Calculated properties

crystal; symmetry; functional; remark; result
Li4H16As3PC4O12; #1; r2SCAN+D3(BJ); doubtful: the cell isn't fully relaxed; cell volume V (40 atoms) 407.2 Å³
LaZr2Co2; I4/mmm; r²SCAN; -; "cell volume V 203.8 Å³; number of atoms in the cell 10"
ω-Ti; -; r²SCAN; -; cell volume V (3 atoms) 51.16 Å³
Ti2Al4C5; #166; r²SCAN; -; "cell volume V (hexagonal axes) 360.7 Å³; number of formula units Z 3; volume per atom 10.93 Å³"